DFT results

## CoFe2(PO4)3 (R-3c)
r2SCAN+U results
convex hull distance ΔE_hull: 60 meV per atom
D_calc: 3.56 g/cm3

## Bi6 Pt1 Rh1 (C2/m, no. 12)
r2SCAN+rVV10 results
nearest-neighbour bond length d(Rh–Bi): 2.71 Å
nearest-neighbour bond length d(Pt–Bi): 2.76 Å

## Au2 Ca2 In3 (C2/m, no. 12)
r²SCAN results
nearest-neighbour bond length d(Au–In): 2.79 Å
nearest-neighbour bond length d(Ca–Au): 3.16 Å

## C2 Mo1 Zr2 (P-6m2, no. 187)
GGA-PBEsol results
E_f: -0.53 eV/atom

## Ag4 Al1 Ca2 Ga3 (P-4m2, no. 115)
r²SCAN results
Drude plasma energy ħΩ_p: 6.26 eV
root-mean-square Fermi velocity: 8.18 ×10⁵ m/s
figure of merit ρ0λ: 10.5 ×10⁻¹⁶ Ω m²
minimum plasma frequency: 5.70 eV
largest principal value of ωp: 6.53 eV
resistivity scaling figure of merit ρλ for the best axis: 9.47 ×10⁻¹⁶ Ω m²

## Al4 Li1 (I4/m, no. 87)
r²SCAN results
second-highest principal plasma energy divided by the highest: 0.95
solar absorptance αs (flat surface): 16 %
daylight transmittance at a film thickness of 10 nm: 9 %
plasmonic quality factor −ε1/ε2 at 350 nm: 2.91
350 nm reflectivity: 86 %
polarization-dependent reflectance difference (350 nm): 0 points

## Ca1 Mg3 O12 Si4 (C2, no. 5)
r²SCAN results
mean Ca on-site force constant: 159 N/m
mean Mg on-site force constant: 170 N/m
mean Si on-site force constant: 744 N/m
mean O on-site force constant: 332 N/m

## Hf4 In1 Zn3 (Pmmm, no. 47)
r²SCAN results
hyperbolic bandwidth: 0.00 eV
⟨ε2^inter⟩ (800–2500 nm): 36

## B2 Ir5 Sc3 (P4/mbm, no. 127)
r²SCAN results
bare Drude plasma energy: 1.85 eV
lowest bare plasma energy over all polarisations: 1.69 eV
lowest plasmon energy: 15.23 eV
opaque-surface solar absorptance α_sol: 46 %
visible light transmittance of a 10 nm film: 22 %
hyperbolic bandwidth: 0.00 eV

## Bi1 S3 Sb1 (Pnma, no. 62)
G0W0@r2SCAN (with r2SCAN's spin-orbit coupling added) results
calculated min. direct gap (G0W0, incl. SOC): 1.66 eV
calculated difference between the direct and fundamental band gaps (G0W0+SOC): 0.00 eV

## PtTe (R-3m)
r2SCAN+rVV10 results
interband ε2 at 3 eV: 9.5
interband ε2 at 5 eV: 7.1

## Ba6 N1 Zn2 (P2_1/c, no. 14)
r²SCAN results
Ba 5d contribution to N(EF) in states per eV per Ba atom: 0.42
Zn 3d contribution to N(EF) in states per eV per Zn atom: 0.002
N 2p contribution to N(EF) in states per eV per N atom: 0.061

## Eu1 K1 Mn1 O3 (Cmcm, no. 63)
r2SCAN+U shifted to the HSE06 gap results
absorption threshold for vertical transitions at α = 10 μm⁻¹: 1.74 eV
maximum theoretical PV efficiency for a 0.5-micrometer-thick absorber (direct absorption only): 25.6 %

## Li2In2GeS6 (Cc), holes
HSE06 + SOC results
thermoelectric power (TEP) at 900 K with doping of 1e+18 per cubic centimetre: 752 uV/K
thermoelectric power (TEP) at 900 K with doping of 1e+19 per cubic centimetre: 554 uV/K
thermoelectric power (TEP) at 900 K with doping of 1e+20 per cubic centimetre: 358 uV/K
thermoelectric power (TEP) at 900 K with doping of 1e+21 per cubic centimetre: 177 uV/K

## VO2 (I4/m), at 600 K
r2SCAN+U results
κ_lat: 5.7 W m-1 K-1
phonon thermal conductivity of the isotopically pure crystal: 5.7 W m-1 K-1
lattice thermal conductivity at a grain size of 100 nm: 4.1 W m-1 K-1
lattice thermal diffusivity: 1.8 mm²/s
isochoric volumetric heat capacity: 3.14 MJ/(m³ K)
anharmonic linewidth/frequency (heat-capacity-weighted, %): 5.0

## ordered Sc0.5Al0.5N (R3m, no. 160), -1% (11-20) biaxial strain
CHGNet 0.3.0 (machine-learned potential) results
cell volume per atom: 12.5 Å3/atom